Simulation summary

We ran r²SCAN+rVV10 on C10H9BrClNO2 [P21, No. 4] and found that its elastic tensor component C46 is 1.3 GPa.
We ran r²SCAN on Ba4BiSn3O12 [Im-3m] and found that its principal component of the electric field gradient at the barium site is 3.22 ×10²¹ V/m², its electric field gradient asymmetry η at the barium nucleus is 0.00, its absolute value of the nuclear quadrupole coupling constant of barium is 18.4 MHz, its highest nuclear quadrupole resonance frequency of barium is 9.18 MHz, its principal component of the electric field gradient at the bismuth site is 0.00 ×10²¹ V/m² and its principal component of the electric field gradient at the tin site is -4.71 ×10²¹ V/m².